Calculated properties

crystal & symmetry & system & theory & result \\
\hline
AgCuHgSiTe4 & I-4 & temperature: 300 & r²SCAN & lattice thermal conductivity along c at 300 K by the Boltzmann equation in r2SCAN 0.96 W/(m K) \\
copper cadmium gallium telluride (CuCd$_2$GaTe$_4$) & I$\bar{4}$ & temperature: 300 & r²SCAN+rVV10 & lattice thermal conductivity along c at 300 K by the Boltzmann equation in r2SCAN 4.45 W/(m K) \\
magnesium mercury telluride (MgHgTe$_2$) & I$\bar{4}$2d & temperature: 300 & r²SCAN+rVV10 & lattice thermal conductivity along c at 300 K by the Boltzmann equation in r2SCAN 0.70 W/(m K); rise in the lattice thermal conductivity in r2SCAN with dispersion forces at 300 K with one isotope of each element 0.8 % \\
ThNiSn & P63mc & temperature: 300 & r²SCAN & lattice thermal conductivity along c at 300 K by the Boltzmann equation in r2SCAN 2.39 W/(m K) \\
actinium tantalum oxide (AcTa$_7$O$_{19}$) & P1 & temperature: 300 & r²SCAN & lattice thermal conductivity along c at 300 K by the Boltzmann equation in r2SCAN 2.31 W/(m K) \\
Cs$_2$TlCdGaSe$_4$ & P2$_1$2$_1$2$_1$ & temperature: 300 & r²SCAN & lattice thermal conductivity along c at 300 K by the Boltzmann equation in r2SCAN 0.18 W/(m K) \\
rubidium barium gallium selenide (RbBa$_2$GaSe$_4$) & Pnma & temperature: 300 & r²SCAN & lattice thermal conductivity along c at 300 K by the Boltzmann equation in r2SCAN 0.40 W/(m K) \\
Li2CuTaTe4 & P-42m & temperature: 300 & r²SCAN & lattice thermal conductivity along c at 300 K by the Boltzmann equation in r2SCAN 5.11 W/(m K) \\
CdSb$_2$O$_4$ & P4$_2$/mbc & temperature: 300 & r²SCAN & lattice thermal conductivity along c at 300 K by the Boltzmann equation in r2SCAN 2.65 W/(m K) \\
CuBSeS & I2$_1$2$_1$2$_1$ & temperature: 300 & r²SCAN & lattice thermal conductivity along c at 300 K by the Boltzmann equation in r2SCAN 7.83 W/(m K) \\
cristobalite-type BPO4 & I-4 & temperature: 300 & r²SCAN+rVV10 & lattice thermal conductivity along c at 300 K by the Boltzmann equation in r2SCAN 53.42 W/(m K) \\
Zn$_2$SnAs$_2$Se & I$\bar{4}$m2 & temperature: 300 & r²SCAN & lattice thermal conductivity along c at 300 K by the Boltzmann equation in r2SCAN 9.93 W/(m K) \\